{"compound": "GaNbO4 (gallium niobate)", "space_group": "I41md", "method": "DD-r2SCANH with spin-orbit coupling", "theoretical band gap [eV]": 4.0}